Calculated properties

## Sc2Se2S [Fddd], light: lamp, lifetime: 1, gap: HSE06, bands: semilocal
a photovoltaic cell's simulation (drift-diffusion, with HSE06's gap and AMSET on r2SCAN's bands) results
light-to-electricity conversion efficiency under the lamp: 2.65 %
Voc (lamp illumination): 0.41 V
Jsc/Pin under the lamp: 99 mA/W
FF (lamp illumination): 65 %

## Rh2IrAl8 [Cm]
DFT-r2SCAN results
formation energy per atom: -0.66 eV atom⁻¹